When VCaSiO$_5$ (No. 9) is calculated with DFT-HSE06, the calculated minimum direct band gap is 2.73 eV.